Computed values

Ba3SrHf2O8 (Amm2) by PBEsol -> cell volume V (28 atoms) 447.1 Å³, volume per atom 15.97 Å³
Be2Mg2STe3 (P-4m2) by LDA -> cell volume V (8 atoms) 192.3 Å³